r2SCAN+rVV10 gives rhombohedral BiInS2 (space group R-3m, rhombohedral) a cell volume per atom of 26 Å3/atom.
r2SCAN+D3(BJ) gives NbMo2S4Se2 (space group P3m1) a cell volume per atom of 20 Å3/atom.